formula & symmetry & theory & result \\
\hline
Nb$_2$PdSn & Immm & r2SCAN & unit cell volume 141.2 Å³; number of atoms in the cell 8 \\
monoclinic Mg4SSeTe2 & Cm & PBEsol & unit cell volume 456.7 Å³; number of formula units Z 2 \\
WIr$_2$Ni & P4/mmm & r2SCAN & unit cell volume 54.83 Å³; number of atoms in the cell 4; volume per atom 13.71 Å³ \\
V$_4$CrMn & P4/mmm & LDA & unit cell volume 70.65 Å³; number of formula units Z 1 \\
Ba2TiPbO6 & Fm-3m & PBEsol & unit cell volume 562.9 Å³; number of formula units Z 4; volume per atom 14.07 Å³ \\
Na2PtH6 & Fm-3m & r2SCAN & unit cell volume 383.4 Å³; number of atoms in the cell 36 \\
La$_2$Ni$_2$Au & Cmmm & r2SCAN & unit cell volume 214.2 Å³; number of atoms in the cell 10 \\
NaMo3O2N2 & P21/m & PBEsol & unit cell volume 161.8 Å³; number of formula units Z 2 \\